Compound	Space group	Theory	Result
TaNb₂Mo₅	I4/mmm	DFT-r2SCAN	ρλ figure of merit along the worst transport axis 8.51 ×10⁻¹⁶ Ω m²
Ba₂PdSn	R3m	r²SCAN+rVV10	ρλ figure of merit along the worst transport axis 73.1 ×10⁻¹⁶ Ω m²; current spin polarization 27 %
Y₅AgS₄	C2/m	DFT-r2SCAN	ρλ figure of merit along the worst transport axis 29.2 ×10⁻¹⁶ Ω m²
PdPt₆Al	P4/mmm	DFT-r2SCAN	ρλ figure of merit along the worst transport axis 8.24 ×10⁻¹⁶ Ω m²